Computed values

Q: What does DFT (r2SCAN) give for Ba4Ir3TaO12 in R-3m?
A: The electric field gradient V_zz at Ta is 5.44 ×10²¹ V/m², the EFG asymmetry parameter η at the Ta site is 0.00, the Ta quadrupolar coupling constant C_Q (absolute value) is 417 MHz and the highest Ta NQR frequency is 89.4 MHz.

Task: estimate the r²SCAN+U result for ZnCr2O6 in C2/m.
Answer: electric field gradient V_zz at Zn 3.29 ×10²¹ V/m², EFG asymmetry parameter η at the Zn site 0.63, Zn quadrupolar coupling constant C_Q (absolute value) 9.69 MHz, highest Zn NQR frequency 2.73 MHz, electric field gradient V_zz at Cr 8.26 ×10²¹ V/m² and EFG asymmetry parameter η at the Cr site 0.57

Task: estimate the DFT (r2SCAN) result for silver lead pyrophosphate (Ag2PbP2O7) in P-1.
Answer: electric field gradient V_zz at Pb -13.8 ×10²¹ V/m² and EFG asymmetry parameter η at the Pb site 0.47

Task: estimate the DFT (r2SCAN) result for Ag2SbTeS4 in C2/c.
Answer: electric field gradient V_zz at Sb 2.46 ×10²¹ V/m², EFG asymmetry parameter η at the Sb site 0.76, Sb quadrupolar coupling constant C_Q (absolute value) 32.2 MHz, highest Sb NQR frequency 8.88 MHz, electric field gradient V_zz at Te -86.2 ×10²¹ V/m² and EFG asymmetry parameter η at the Te site 0.02